DFT results

According to optB88-vdW, GeS₂ in P3₁21 (-0.75% biaxial strain in the (0001) plane) (remark: without LO-TO splitting) has an ω_max(Γ) of 374 cm⁻¹.
According to r2SCAN, CaMo₂O₄ in Cmcm has a mean-field ordering temperature of 643 K and a Curie-Weiss temperature θCW of -790 K.
At the r2SCAN+rVV10 level, ScGaTe2Se in P-3 shows a volume of 29 Å³ per atom.
At the HSE06 with spin–orbit coupling level, electrons in KHCO3 in P21/c shows a Seebeck coefficient α for a doping density of 1e+18/cm³ at 300 K of -474 uV/K, a Seebeck coefficient α for a doping density of 1e+19/cm³ at 300 K of -280 uV/K and a Seebeck coefficient α for a doping density of 1e+20/cm³ at 300 K of -114 uV/K.
According to r2SCAN, Ba2Ir4GaGe4 in Cmcm has an average Ba Bader charge of 1.28 e, an average Ir Bader charge of -1.00 e, an average Ga Bader charge of 0.46 e and an average Ge Bader charge of 0.24 e.
According to HSE06, the Se 3d5/2 core level of wurtzite MgSe in P63mc has an EB measured from E_VBM of 51.78 eV.
According to SevenNet-l3i5 (machine-learned potential), Ga7P6Sb in R3m (on the lattice of In7P6Sb) has a min. optical phonon freq. at Γ (imag. as negative) of 35.71 cm⁻¹.
According to PBEsol+D3(BJ), AlOBr in Pmmn has a theoretical Eg^dir of 4.435 eV.
At the r2SCAN+rVV10 level, Rb₂TcBr₄F₂ in C2/m shows a theoretical Eg (direct) of 1.89 eV.
According to HSE06, InSb₂Se₃ in C2/m has a formation energy of -0.2 eV per atom.
At the r2SCAN level, Y₃Al₃Ge₂ in Cmcm shows a ⟨ε2^inter⟩ (800–2500 nm) of 27.
At the r2SCAN with spin–orbit coupling level, holes in Na4OBr2 in I4/mmm (remark: The holes are so heavy that they may hop rather than move in bands, which the calculation assumes) shows a Seebeck coefficient α for a doping density of 1e+18/cm³ at 300 K of 787 uV/K, a Seebeck coefficient α for a doping density of 1e+19/cm³ at 300 K of 588 uV/K, a Seebeck coefficient α for a doping density of 1e+20/cm³ at 300 K of 391 uV/K and a Seebeck coefficient α for a doping density of 1e+21/cm³ at 300 K of 200 uV/K.
At the HSE06 level, K₂Cu₂Cl₇ in P1̄ shows a theoretical Eg (direct) of 0.84 eV.
At the r2SCAN with spin–orbit coupling level, MgTe in Cmcm shows a valence-band spin-splitting energy of 0.00 meV, a valence-band spin-splitting strength αv of 0.00 eV Å, a conduction-band spin splitting Δc of 0.00 meV and a spin-splitting parameter α of the conduction band of 0.00 eV Å.
At the r2SCAN+rVV10 level, R-3c AlF3(10-14) on Pm-3m ScF3(110) shows a work per unit area to separate the interface into two free surfaces of 1.47 J m-2, a shortest interatomic distance across the interface of 1.80 Å and an interface dipole of 0.938 eV.
At the GAM level, a Ca substitutional on La (4-fold site) in La₃NbO₇ in Cmcm (16.7% Ca) shows a theoretical max. energy gap near EF of 2.735 eV and a theoretical occupied-unoccupied gap of 0.000 eV. As measured, undoped La3NbO7 (phase not stated) has a band gap of 3.9 eV (powder).